r2SCAN predicts that HfSe₂S [P1̄, no. 2] has a volume of 23 Å³/atom.
r2SCAN predicts that Zr3Fe2Ni [I4/mmm] (remark: doubtful) has a volume of 16 Å³/atom.